Simulation summary

WMo7N8 [P-6m2]; PET-OMat-S (machine-learned potential); cell volume 162.0 Å³; number of atoms in the cell 16
Cs1 F6 K1 Si1 [F-43m, no. 216]; PET-OMAD-S (machine-learned potential); cell volume (Z = 4) 629.2 Å³; volume per atom 17.48 Å³
La1 Nb1 O8 Si2 [I-4m2, no. 119]; MACE-MPA-0 (machine-learned potential); cell volume (Z = 2) 294.0 Å³; volume per atom 12.25 Å³
Ni3 Se4 Tl2 [Fmmm, no. 69]; optB88-vdW; cell volume 830.8 Å³; number of formula units Z 4; volume per atom 23.08 Å³
S4 Sn1 Y2 [R-3m, no. 166]; DFT-r2SCAN; cell volume (hexagonal axes) 547.9 Å³; number of formula units Z 3
SrLaSi2 [Cmcm]; PET-OMAD-S (machine-learned potential); cell volume 417.1 Å³; number of atoms in the cell 16; volume per atom 26.07 Å³
ordered Si0.5Ge0.5O2 [I41md, no. 109]; DFT-PBE; cell volume (24 atoms) 213.0 Å³
Ni12SnSi3 [P4/mmm]; DFT-HSE06; cell volume 174.4 Å³; number of formula units Z 1
Li2 O6 Si1 Te1 [Pnn2, no. 34]; DFT-r2SCAN; cell volume 185.8 Å³; number of formula units Z 2
Al5 Co6 Ge1 [Cmmm, no. 65]; DFT-PBEsol; cell volume 273.4 Å³; number of atoms in the cell 24
Ca3 Mg4 Sr1 [P4/mmm, no. 123]; vdW-DF-cx; cell volume 254.4 Å³; number of formula units Z 1; volume per atom 31.80 Å³
Al2 Pt1 Ru1 [Fmm2, no. 42]; DFT-r2SCAN; cell volume 871.4 Å³; number of atoms in the cell 64
TiMo3S8 [P-6m2]; PBE+D3(BJ); cell volume (Z = 1) 209.5 Å³
C4 Re1 W3 [Fmm2, no. 42]; DFT-r2SCAN; cell volume (32 atoms) 329.0 Å³
Al1 Au1 Ni1 Zr1 [P-3m1, no. 164]; PET-OMat-S (machine-learned potential); cell volume (8 atoms) 134.1 Å³
Ge1 O3 Sc1 [P-31m, no. 162]; DFT-HSE06; cell volume (10 atoms) 139.9 Å³; volume per atom 13.99 Å³